CaCuCrTe3 [P2_1/m] was studied in r2SCAN+rVV10, where its avg. Bader charge (Ca) equals 1.46 e, its avg. Bader charge (Cu) equals 0.09 e, its avg. Bader charge (Cr) equals 1.05 e and its avg. Bader charge (Te) equals -0.87 e. Within r2SCAN+rVV10, Y6Si2SbSe3 [C2/m] (remark: metallic, and in good metals electrons carry most of the heat) is found to have a B/G of 1.51, a longitudinal wave speed c_L of 5.15 km/s, a S-wave velocity V_S of 3.06 km/s, a Debye-averaged speed of sound of 3.39 km/s, a T_Debye of 343 K and a minimum phonon thermal conductivity of 0.73 W/m·K. Within r2SCAN, BiRhSbO6 [P-31c] is found to have a G of 62.3 GPa, an elastic modulus (E) of 160 GPa, a Poisson's ratio ν of 0.29, a mass per unit volume of 7.49 g/cm³, a bulk modulus (K) of 115 GPa and a universal anisotropy index (5G_V/G_R + K_V/K_R − 6) of 0.79. Nb4VMo [P-3m1] was studied in r2SCAN, where its phonon-limited basal-plane resistivity at 300 K equals 28.21 μΩ-cm, its c-axis ρ_e-ph at 300 K equals 26.38 μΩ-cm, its electron-phonon coupling parameter equals 1.139 and its 300 K electron mean free path equals 2.614 nm. EuZn2GaSi [I4mm] was studied in TM, where its density of states within about 0.2 eV of the Fermi energy equals 0.982 states/eV per atom, its spin polarisation in the vicinity of the Fermi level equals 79.59 % and its largest atomic spin magnetic moment equals 6.393 μ_B. Within r2SCAN+rVV10 shifted to the HSE06 gap, C11H12O3 [C2] is found to have a refractive index n (λ → ∞) of 1.80, an ion-clamped dielectric constant of 3.23, a RI at 589 nm of 1.86, a long-wavelength refractive-index anisotropy of 0.407, a birefringence Δn at 589 nm of 0.475 and an Abbe number V_d of 18. Within r2SCAN, Ca3LaP3 [P2_13] (300 K) is found to have a κ_lat of 2.1 W/m·K, a k_L (no isotope scattering) of 2.1 W/m·K, a lattice thermal conductivity including grain-boundary scattering (100 nm grains) of 1.7 W/m·K, a phonon thermal diffusivity of 1.3 mm²/s, a heat capacity at constant volume (C_v) of 1.56 MJ/(m³ K) and a heat-capacity-weighted anharmonic phonon linewidth as a percentage of frequency of 1.6. Within r2SCAN+rVV10 shifted to the HSE06 gap, C14H14MnN10 [P2_1/c] is found to have a calculated absorption threshold measured from the band-gap energy of 0.06 eV, a direct absorption edge (α = 10 μm⁻¹) of 3.75 eV, a direct absorption coefficient at 589 nm of 3.8 per μm and an ideal solar cell efficiency for a 0.5 μm thick absorber with direct absorption only of 13.7 %.